Computed values

Within r²SCAN+D4, Mo2CCl2 in P-3m1 is found to have a smallest energy separation to the next band among states near the valence band maximum of 2.51 eV, a m_h* along the lightest direction of 1.83 m_e, an energy separation to the next band at the valence band maximum of 2.95 eV and an average in-plane hole effective mass of 1.83 m_e.
the cadmium arsenide CdAs2 in No. 98 was studied in r²SCAN+D4, where its smallest energy separation to the next band among states near the valence band maximum equals 0.42 eV, its m_h* along the lightest direction equals 0.32 m_e, its effective hole mass m_h* along the direction of largest mass equals 0.71 m_e, its energy separation to the next band at the valence band maximum equals 0.50 eV, its averaged effective mass of the heavier carrier type (electron or hole) equals 0.50 m_e and its contrast in directionality between electrons and holes equals 1.8. In experiments on it, the hole mass is 0.346 m_e (tetragonal, single crystal, transverse, cyclotron resonance).